Simulation summary

Hf<sub>2</sub>CoLiF<sub>11</sub> (C2/m) / PBE+U (remark: another spin order may be lower) / magnetic moment 3.0 μB/formula unit
PtMo<sub>2</sub>VTe<sub>8</sub> (P2/m) / mTASK (remark: doubtful; another spin order may be lower) / magnetic moment 1.90 μB/formula unit
Rh<sub>3</sub>Cr (P6<sub>3</sub>/mmc) / PBEsol+SOC (remark: doubtful; other calculations of this phase find no net moment) / magnetic moment 0.71 μB/formula unit
B2 HfRu (Pm-3m) / r2SCAN-L / magnetic moment 0.00 μB/formula unit
tetragonal perovskite VPbO<sub>3</sub> / r²SCAN / magnetic moment 0.00 μB/formula unit
Bi<sub>2</sub>MnTi<sub>5</sub> (I4/mcm) / GGA-PBE / magnetic moment 0.01 μB/formula unit
InRh<sub>3</sub>Mg<sub>2</sub> (Cmmm) / r²SCAN / magnetic moment 0.00 μB/formula unit
OsCoCa<sub>2</sub>Si<sub>2</sub> (P-4m2) / r²SCAN / magnetic moment 0.00 μB/formula unit